Computed values

orthorhombic Cu$_3$Ni$_3$Sn$_2$ [Fmmm] was studied in DFT-HSE06 (remark: doubtful: the cell and its end members may not have kept one structure), where its ΔE$_{mix}$ vs. Pm$\bar{3}$m Ni$_3$Sn and Pm$\bar{3}$m Cu$_3$Sn equals -12.10 meV/atom.